| formula | symmetry | method | distance to the convex hull [meV per atom] | atomization energy per atom [eV per atom] | total DOS at the Fermi energy [per eV per atom] | γ_band [mJ/(mol K²)] | calculated density [g/cm3] |
|---|---|---|---|---|---|---|---|
| RhMgSc | #62 | DFT (r2SCAN) | 94 | 4.35 | 0.56 | 3.99 | 5.22 |
| Ni3SiP | #26 | DFT (r2SCAN) | 90 | 4.83 | 0.39 | 4.55 | 6.23 |